compound	symmetry	functional	result
SrAu5Al	I-4m2, No. 119	r2SCAN	5d orbital population per Au atom (occupied states) 9.7; centroid of the occupied Au 5d PDOS (E_F = 0) -4.68 eV; 3p orbital population per Al atom (occupied states) 2.5; centroid of the occupied Al 3p PDOS (E_F = 0) -3.94 eV
Ir2SnP	P21/c	r2SCAN	5d orbital population per Ir atom (occupied states) 8.0; centroid of the occupied Ir 5d PDOS (E_F = 0) -3.64 eV; 5s orbital population per Sn atom (occupied states) 1.4; centroid of the occupied Sn 5s PDOS (E_F = 0) -8.28 eV; 5p orbital population per Sn atom (occupied states) 2.6; centroid of the occupied Sn 5p PDOS (E_F = 0) -4.17 eV
K2GeTe3O12	R-3m, No. 166	r2SCAN	3p orbital population per K atom (occupied states) 6.0; mean energy of the filled potassium 3p states measured from the valence band edge -11.42 eV; 4s orbital population per Ge atom (occupied states) 0.5; mean energy of the filled germanium 4s states measured from the valence band edge -8.13 eV; 4p orbital population per Ge atom (occupied states) 1.0; mean energy of the filled germanium 4p states measured from the valence band edge -5.10 eV
Ca5Ir19P12	P-62m, No. 189	r2SCAN	5d orbital population per Ir atom (occupied states) 8.0; centroid of the occupied Ir 5d PDOS (E_F = 0) -3.99 eV; 3p orbital population per P atom (occupied states) 3.6; centroid of the occupied P 3p PDOS (E_F = 0) -6.27 eV
LaPd2ZnAl	I-4m2, No. 119	r2SCAN	3d orbital population per Zn atom (occupied states) 10; centroid of the occupied Zn 3d PDOS (E_F = 0) -7.45 eV; 3p orbital population per Al atom (occupied states) 2.3; centroid of the occupied Al 3p PDOS (E_F = 0) -3.09 eV
C32H30Si2	P-1, No. 2	r2SCAN+rVV10	3p orbital population per Si atom (occupied states) 1.9; mean energy of the filled silicon 3p states measured from the valence band edge -5.96 eV; 2p orbital population per C atom (occupied states) 3.1; mean energy of the filled carbon 2p states measured from the valence band edge -5.67 eV; 1s orbital population per H atom (occupied states) 0.6; mean energy of the filled hydrogen 1s states measured from the valence band edge -5.86 eV
LaCe2RhPd2Pb3	Amm2, No. 38	r2SCAN	6s orbital population per Pb atom (occupied states) 1.5; centroid of the occupied Pb 6s PDOS (E_F = 0) -8.87 eV; 6p orbital population per Pb atom (occupied states) 2.6; centroid of the occupied Pb 6p PDOS (E_F = 0) -2.34 eV
La3IrC4	C2/m, No. 12	r2SCAN	2p orbital population per C atom (occupied states) 3.1; centroid of the occupied C 2p PDOS (E_F = 0) -4.94 eV
VMnIr2	Pmm2, No. 25	r2SCAN	3d orbital population per V atom (occupied states) 3.9; centroid of the occupied V 3d PDOS (E_F = 0) -2.29 eV; 3d orbital population per Mn atom (occupied states) 5.6; centroid of the occupied Mn 3d PDOS (E_F = 0) -3.18 eV; 5d orbital population per Ir atom (occupied states) 8.0; centroid of the occupied Ir 5d PDOS (E_F = 0) -3.62 eV
Ti5P2Te4	R-3m, No. 166	r2SCAN+rVV10	5p orbital population per Te atom (occupied states) 4.3; centroid of the occupied Te 5p PDOS (E_F = 0) -3.55 eV
HgZn2In2Cl6	P-1, No. 2	r2SCAN+rVV10	5p orbital population per In atom (occupied states) 1.0; 3p orbital population per Cl atom (occupied states) 5.6; mean energy of the filled chlorine 3p states measured from the valence band edge -3.69 eV
NbPd6Cu	P4/mmm, No. 123	r2SCAN	4d orbital population per Nb atom (occupied states) 3.9; centroid of the occupied Nb 4d PDOS (E_F = 0) -3.22 eV; 4d orbital population per Pd atom (occupied states) 9.3; centroid of the occupied Pd 4d PDOS (E_F = 0) -2.93 eV; 3d orbital population per Cu atom (occupied states) 9.8; centroid of the occupied Cu 3d PDOS (E_F = 0) -1.94 eV